Calculated properties

BaAg2GaSn in P4/nmm, #129 / CHGNet 0.3.0 (machine-learned potential) / volume of the conventional unit cell (10 atoms) 259.3 Å³
ordered Na0.5Li0.5C in C2, #5 / PET-OMAD-S (machine-learned potential) / volume of the conventional unit cell (24 atoms) 361.3 Å³
La4Mo6O23Te in P1, #1 / r2SCANh / volume of the conventional unit cell (Z = 1) 533.8 Å³ / volume per atom 15.70 Å³
ordered Hf0.5Ti0.5Rh3 in P4/mmm, #123 / DFT (PBEsol) / volume of the conventional unit cell (8 atoms) 114.0 Å³ / volume per atom 14.25 Å³